| Compound | Space group | Case | Theory | Remark | Result |
|---|---|---|---|---|---|
| CaLaSi | Pnma | - | r2SCAN | - | logarithmic derivative of the magnetic moment with respect to volume 0.59; hydrostatic bulk modulus 48.5 GPa |
| Ga$_{2}$SbS$_{4}$ | I4/m | - | HSE06 | - | computed band gap 1.78 eV |
| Ca2FeGaO5 | Pnma | (010) surface, ending in half a plane of O over Fe, from the bulk band edges | r2SCAN+U | - | surface EA 3.27 eV |
| Cs$_{3}$Pr$_{2}$ScSe$_{6}$ | C2/m | - | r2SCAN+rVV10 shifted to the HSE06 gap | - | RI (long-wavelength limit) 2.33; high-frequency dielectric constant 5.43; 589 nm refractive index 2.51; birefringence in the long-wavelength limit 0.102; refractive-index anisotropy at 589 nm 0.154; direct absorption onset at α = 1 μm⁻¹ 3.05 eV |
| potassium(110) on zirconium disilicide (021), lattice match 4 | - | - | r2SCAN+rVV10 | - | work of separation 1.01 J m⁻²; shortest interatomic distance across the interface 3.23 Å; ΔΦ (K relative to ZrSi$_{2}$) -2.52 eV |
| WCr$_{5}$Ir$_{6}$ | P2/m | - | r2SCAN | - | density of electronic states at ε$_{F}$ 0.75 per eV per atom |
| K$_{2}$Ni(C$_{4}$O$_{2}$S$_{2}$)$_{2}$·2H$_{2}$O | P2$_{1}$/c | - | r2SCAN+rVV10 | - | electron occupation of the 2p subshell per carbon atom 2.3; centroid of the occupied C 2p PDOS (E$_{VBM}$ = 0) -6.21 eV; electron occupation of the 2p subshell per oxygen atom 4.7; centroid of the occupied O 2p PDOS (E$_{VBM}$ = 0) -5.07 eV; electron occupation of the 3p subshell per sulfur atom 4.3; centroid of the occupied S 3p PDOS (E$_{VBM}$ = 0) -3.49 eV |
| MgSn3Te4 | P4/mmm | - | r2SCAN+rVV10 | - | mean force-constant self-term for Mg 29 N/m; mean force-constant self-term for Sn 45 N/m; mean force-constant self-term for Te 57 N/m |
| LaC | C2/m | - | r2SCAN+rVV10 | - | interband imaginary permittivity ε″ at 0.5 eV 26; interband imaginary permittivity ε″ at 0.75 eV 26; interband imaginary permittivity ε″ at 1 eV 26; interband imaginary permittivity ε″ at 1.25 eV 19; interband imaginary permittivity ε″ at 1.5 eV 13; interband imaginary permittivity ε″ at 2 eV 7.2 |
| LaFClI | R3m | - | HSE06+D3(BJ) | - | lowest zone-centre optic mode frequency (negative when imaginary) 83.39 cm⁻¹ |
| CsIn$_{2}$AcI$_{6}$ | R3 | - | r2SCAN+rVV10 | - | principal component of the electric field gradient at the cesium site 3.90 ×10²¹ V/m²; EFG asymmetry (Cs) 0.00; magnitude of the Cs quadrupole coupling constant 0.324 MHz; highest ν$_{NQR}$(Cs) 0.069 MHz; principal component of the electric field gradient at the actinium site -3.10 ×10²¹ V/m²; EFG asymmetry (Ac) 0.00 |
| beta-acetonitrile (C$_{2}$H$_{3}$N) | - | under 2 GPa pressure | DD-PBE0 | - | computed band gap 9.90 eV |
| ZnPtSbO6 | P-31c | - | r2SCAN | - | formation enthalpy -1.09 eV/atom |
| Cs$_{3}$Ag$_{2}$AcF$_{9}$ | P$\bar{3}$m1 | - | r2SCAN | - | electron occupation of the 5p subshell per cesium atom 5.9; band center ε_5p − E$_{F}$ of occupied Cs states -7.50 eV; electron occupation of the 4d subshell per silver atom 9.6; band center ε_4d − E$_{F}$ of occupied Ag states -2.20 eV; electron occupation of the 6d subshell per actinium atom 0.9; band center ε_6d − E$_{F}$ of occupied Ac states -4.64 eV |
| Pb$_{2}$FeNbO$_{6}$ | Fm$\bar{3}$m | uniaxially strained by +2.4% along [110] | PBEsol+DMFT | not the ground state | max. long-lived d moment (PM state) 4.684 μB; maximum equal-time d-shell moment 4.714 μB |
| ErCoSi | Pnma | (101) face, top layer Er, then ErSi | r2SCAN | - | γ$_{surf}$ 1.31 J m⁻² |
| La$_{2}$PdS$_{3}$ | C2/c | - | r2SCAN | - | electronic band gap at the r2SCAN level without SOC 1.31 eV |
| diamond cubic Si | Fd-3m | S on Si's site next to interstitial C | HSE06 | S_Si–C_i(0) can rearrange into a lower defect; S_Si–C_i(0) has rearranged away from the named sites; S_Si–C_i can rearrange into a lower defect | net magnetic moment of the defect with charge 0 0 μB |
| V$_{7}$O$_{13}$ | P$\bar{1}$ | - | r2SCAN+U | - | magnetic moment per atom 0.45 μB/atom |
| CaPbHgCl$_{6}$ | P$\bar{3}$1c | - | r2SCAN+rVV10 | - | energy above the convex hull 49 meV atom⁻¹; E$_{coh}$ per atom 3.20 eV/atom; mass per unit volume 4.32 g/cm^3; energy of formation including the spin-orbit interaction -1.617 eV/atom |
| BaIr3O6 | Cmcm | (001) surface | r2SCAN | - | r2SCAN-calculated energy of nondissociative adsorption of H$_{2}$ -0.16 eV |
| Ti$_{4}$PdCu | Cmmm | - | r2SCAN | - | formation enthalpy -0.28 eV/atom |
| KLi2F3 | Immm | -1.6% biaxial strain in the (010) plane | PBEsol | - | lowest zone-centre optic mode frequency (negative when imaginary) 124.0 cm⁻¹ |
| GaSbO4 | I41md | at 600 K | r2SCAN | - | grain-interior phonon thermal conductivity parallel to a at 100 nm grain size 7.5 W/(m·K); lattice thermal conductivity κ$_{L}$ of an individual 100 nm crystallite along the b axis 7.5 W/(m·K); κ$_{L}$ along c in a single 100 nm grain 9.0 W/(m·K) |